Calculated properties

Crystal & Symmetry & Case & Theory & Remark & Result & experimental value \\
\hline
Lu$_3$Ga$_5$O$_{12}$ garnet & - & $\mathrm{H_{i}}$ & DD-RSH-CAM & - & trap level E$_t$ − E$_v$ (+1/-1) 5.53 eV; trap depth E$_c$ − E$_t$ (+1/-1) 1.12 eV & - \\
orthorhombic gadolinium yttrium oxide GdY$_7$O$_{12}$ & I2$_1$2$_1$2$_1$ & - & r²SCAN & - & energy above the convex hull 1 meV/atom; E$_{coh}$ per atom 7.20 eV/atom; density 5.37 g/cm^3 & - \\
tetragonal Ni-Zn compound Ni$_5$Zn$_4$ & I4/mmm & - & r²SCAN & - & interband part of Im ε(ω) at a photon energy of 0.5 eV 102; interband part of Im ε(ω) at a photon energy of 0.75 eV 77; interband part of Im ε(ω) at a photon energy of 1 eV 60; interband part of Im ε(ω) at a photon energy of 1.25 eV 47; interband part of Im ε(ω) at a photon energy of 1.5 eV 33; interband part of Im ε(ω) at a photon energy of 2 eV 16 & - \\
Cu2InSe2S & Cc & - & r²SCAN & - & elastic tensor component C$_{44}$ 16.3 GPa; elastic tensor component C$_{55}$ 19.5 GPa; elastic tensor component C$_{66}$ 26.2 GPa; elastic tensor component C$_{15}$ 9.5 GPa; elastic tensor component C$_{25}$ -9.0 GPa; elastic tensor component C$_{35}$ 0.0 GPa & - \\
cubic Ba-Sr-Cu compound BaSr$_3$Cu & Pm$\bar{3}$m & - & r²SCAN & - & real dielectric function ε$_1$(633 nm) -7.8; imaginary part of the dielectric function at 633 nm 9.1 & - \\
trigonal HfMoSi$_2$C$_4$ & P3m1 & - & LDA & - & E$_f$ 0.1 eV/atom & - \\
ScMnFe2C & P4/mmm & - & r²SCAN & - & calculated E$_g$ 0.0 eV & - \\
monoclinic barium tin oxide Ba$_2$Sn$_3$O$_8$ & C2/m & - & SevenNet-l3i5 (machine-learned potential) & - & lowest q = 0 optical phonon frequency ν$_{opt}$ (minus sign if imaginary) 91.70 cm^-1 & - \\
rhombohedral Sr-Cu-Zn compound Sr$_2$Cu$_6$Zn$_3$ & R$\bar{3}$c & - & r²SCAN & - & 4d-projected local density of states at the Fermi level per eV per strontium atom 0.64; 3d-projected local density of states at the Fermi level per eV per copper atom 0.081; 3d-projected local density of states at the Fermi level per eV per zinc atom 0.010 & - \\
Y8GaSe4S3 & R-3m & - & r²SCAN & - & electronic DOS at the Fermi energy 0.26 per eV per atom & - \\
monoclinic CaB$_2$S$_3$O$_{13}$ & P2$_1$/m & - & r²SCAN & - & elastic tensor component C$_{46}$ 11.1 GPa & - \\
GeS(100) (Pnma) with a ZrS$_2$(0001) (P$\bar{3}$m1) overlayer & - & - & r2SCAN+rVV10 & - & work of separation per unit area 0.32 J/m^2; shortest interatomic distance across the interface 3.17 Å; interface dipole 0.41 eV & - \\
tetragonal niobium antimonide Nb$_5$Sb$_4$ & I4/m & - & r²SCAN & - & density 8.18 g/cm^3; energy relative to the most stable decomposition products -24 meV/atom; E$_{coh}$ per atom 5.07 eV/atom; electronic DOS g(E$_F$) 0.46 per eV per atom & density = 8.17 g/cm³ \\
trigonal Ti-Cu-Zn compound Ti$_2$Cu$_4$Zn$_3$ & P$\bar{3}$m1 & - & r²SCAN & - & per-atom electron population of the occupied Ti(3d) states 3.2; Ti 3d-band center vs. E$_F$ (occupied states) -1.94 eV; per-atom electron population of the occupied Cu(3d) states 9.7; Cu 3d-band center vs. E$_F$ (occupied states) -3.55 eV; per-atom electron population of the occupied Zn(3d) states 10; Zn 3d-band center vs. E$_F$ (occupied states) -7.55 eV & - \\
monoclinic sodium gallium sulfide Na$_3$GaS$_3$ & P2$_1$/c & - & r²SCAN & - & density 2.51 g/cm^3; energy relative to the most stable decomposition products -1 meV/atom; E$_{coh}$ per atom 3.36 eV/atom & - \\
trigonal VHf$_3$S$_4$Te$_4$ & P3m1 & - & r2SCAN+rVV10 & - & V/N 26 Å^3/atom & - \\
rhombohedral calcium europium telluride CaEuTe$_2$ & R$\bar{3}$m & - & r2SCAN+rVV10 & - & resistivity–mean free path product along the worst axis 669 ×10⁻¹⁶ Ω m²; spin polarisation of the current 100 % & - \\
ZrPt2Se6 & C2/m & -1.2% biaxial strain in the (001) plane & rev-vdW-DF2 & - & V/N 22 Å^3/atom & - \\
CdI2-type silicon disulfide & P$\bar{3}$m1 & at 4.5 gigapascals & rev-vdW-DF2 & - & lowest q = 0 optical phonon frequency ν$_{opt}$ (minus sign if imaginary) 248.4 cm^-1; average κ$_L$ at 300 K 30.38 W/m·K; κ$_{lat}$ ⊥ c at 300 K 40.83 W/m·K; κ$_L$,c(300 K) 9.468 W/m·K; direction-averaged lattice contribution to the thermal conductivity at 300 K with every element isotopically pure 31.01 W/m·K & - \\
cubic scandium aluminum oxide Sc$_3$AlO & Pm$\bar{3}$m & spin-orbit: if heavy & linear response in r2SCAN & - & electron-phonon coupling constant λ 0.41 & - \\
hexagonal Th-Fe compound Th$_7$Fe$_3$ & P6$_3$mc & - & r²SCAN & - & V/N 25 Å^3/atom & - \\
Hf2Ta2Ir & I4/mmm & - & r²SCAN & - & electronic DOS at the Fermi energy 0.91 per eV per atom & - \\
monoclinic Cu$_{16}$Hg$_7$RuSi$_8$Te$_{24}$S$_8$ & Cm & (001) face & r2SCAN+rVV10 & may be polar & specific surface energy 0.5 J/m^2 & - \\
orthorhombic mercury cadmium sulfide Hg$_3$CdS$_4$ & Pmn2$_1$ & - & r2SCAN+rVV10 & - & lattice vibrational free energy at 50 K 26 meV/atom; lattice vibrational free energy at 100 K 18 meV/atom; lattice vibrational free energy at 200 K -11 meV/atom; lattice vibrational free energy at 298 K -50 meV/atom; lattice vibrational free energy at 600 K -214 meV/atom; lattice vibrational free energy at 1000 K -489 meV/atom & - \\